Computed values

DFT (PBEsol) run on Pb5Sn2Se7 (space group C2/m) finished: shortest distance between two atoms = 2.971 Å
hybrid DFT (HSE06) run on Y2NiF8 (space group C2/m) finished: shortest distance between two atoms = 1.920 Å